Simulation summary

* Ni3Sn-type Ni3Zr: r²SCAN volume of the conventional unit cell (8 atoms) 102.6 Å³
* GaInNAs in Pmn21: rev-vdW-DF2 unit cell volume (8 atoms) 156.1 Å³